DFT results

formula	space group	theory	remark	result
Au2FeCoO4	P2/m	r²SCAN+U	-	conventional cell volume 93.84 Å³; number of formula units Z 1
AlRhIrMg	F-43m	DFT-r2SCAN	-	conventional cell volume 221.5 Å³; number of atoms in the cell 16
Co3Ru3WTa	P4mm	DFT-r2SCAN	-	conventional cell volume (8 atoms) 104.0 Å³; volume per atom 13.00 Å³
Cs2MnF4	I4/mmm	DFT-r2SCAN	not the ground state	conventional cell volume 275.9 Å³; number of atoms in the cell 14; volume per atom 19.70 Å³
NbZrSr2O6	P4/mmm	DFT-PBE	-	conventional cell volume 139.8 Å³; number of atoms in the cell 10
Ti3La4O12	R-3	DFT-HSE06	-	conventional cell volume (hexagonal axes, 57 atoms) 696.6 Å³
zinc-blende NbN	F-43m	DFT-PBE	-	conventional cell volume 108.7 Å³; number of formula units Z 4
BPN2F2	P-421m	optB86b-vdW	-	conventional cell volume (Z = 2) 115.4 Å³